First-principles data

CaYNi8C2 (space group #191) was studied in r²SCAN, where its real part ε_1 of the complex permittivity for 633 nm light equals -2.0 and its imaginary part of the dielectric function at 633 nm equals 22.

Within r²SCAN, Ti4Co2Pt3 (space group #164) is found to have a real part ε_1 of the complex permittivity for 633 nm light of 11 and an imaginary part of the dielectric function at 633 nm of 23.